DFT results

r²SCAN+rVV10 predicts that selenium incorporated on the bromine sublattice in CsMgBr3 (P63/mmc) has a room-temperature width of the acceptor's emission band of 0.48 eV and a defect's Huang-Rhys factor of 29.6.
r²SCAN+rVV10 predicts that Sb on Te's site in MgZn3Te4 (Pnma) has a room-temperature width of the acceptor's emission band of 0.30 eV and a defect's Huang-Rhys factor of 14.7.